First-principles data

| crystal | theory | average phonon frequency [cm⁻¹] | Debye temp. (from avg. phonon frequency) [K] | width of the largest phonon bandgap [cm⁻¹] | phonon zero-point energy E_ZP [meV atom⁻¹] | specific heat c_v at 298 K [J/(g K)] |
|---|---|---|---|---|---|---|
| pseudo-hollandite Cr5RbSe8 | r2SCAN | 168 | 323 | 15 | 31.3 | 0.335 |